Simulation summary

formula	space group	case	theory	remark	result
Fm-3m PbS(100) covered by P-3m1 SrMg2N2(0001)	-	-	r²SCAN+rVV10	-	work of interfacial separation 0.78 J m⁻²; shortest distance across the interface 2.39 Å; interface dipole barrier -0.80 eV
monoclinic ZrO2	P21/c	C on O's site next to Ca on Zr's site	r2SCAN	the host may rearrange around C_O–Ca_Zr(+2)	metastable ε(3+/2+) − Ev 1.33 eV
Y-Mg-Hg compound YMgHg2	Fm-3m, No. 225	-	r2SCAN	-	volume-normalized absorption cross section of a small nanosphere in water (400–700 nm) 17 μm²/μm³; volume-normalized absorption cross section of a small nanosphere in water (700–1350 nm) 4.3 μm²/μm³
Ba3CaPdO6 (barium calcium palladium oxide)	R-3c, No. 167	at 300 K	r2SCAN	-	frequency at 50% cumulative lattice thermal conductivity 55 cm⁻¹; frequency at 90% cumulative lattice thermal conductivity 185 cm⁻¹
P6_3/mmc GaSe(0001) covered by Fm-3m PtIn2(111)	-	-	r²SCAN+rVV10	-	shortest distance across the interface 3.12 Å; interface dipole barrier 0.06 eV
farringtonite Mg3(PO4)2	P21/c	-	r2SCAN	-	mean net atomic charge of Mg from Bader analysis 1.78 e; mean net atomic charge of P from Bader analysis 3.89 e; mean net atomic charge of O from Bader analysis -1.64 e
VRb2Cl3F	Immm, No. 71	-	r²SCAN+U+rVV10	-	CBM effective mass 1.50 mₑ
Ti-Nb-Al compound Ti2NbAl3	Cmmm, No. 65	-	r2SCAN	-	average QTAIM atomic volume of Ti 12.2 Å3; average QTAIM atomic volume of Nb 20.1 Å3; average QTAIM atomic volume of Al 17.6 Å3
SrGa2O4 (strontium gallium oxide)	P2_1/c, No. 14	point defect Li_Sr, site 4e at 0.22 0.61 0.23, in the growth that favours it most	r²SCAN with HSE06 band edges	further charges may be stable	midgap formation energy 1.46 eV
V-Mn-Ru-Co compound VMnRuCo	F-43m, No. 216	-	r²SCAN+rVV10	-	near-Fermi-level density of states (DOS, window half-width ≈ 0.2 eV) 0.323 states/eV per atom; average electron speed at the Fermi level 2.892 10⁵ m/s; spin polarisation near the Fermi level 39.69 %; maximum atom-resolved spin moment 3.568 μ_B
YSH	P-6m2, No. 187	-	HSE06	-	theoretical minimum direct energy gap 3.058 eV
amorphous Ga0.7Si0.3O1.65	-	-	r²SCAN with HSE06's shift	a learned potential made the glass	n(633 nm) 1.725